DFT results

compound & symmetry & method & cell volume [Å³] & number of formula units Z \\
\hline
Hf$_{5}$ZrMnMg$_{5}$ & Imm2, orthorhombic & DFT (r2SCAN) & 489.3 & 2 \\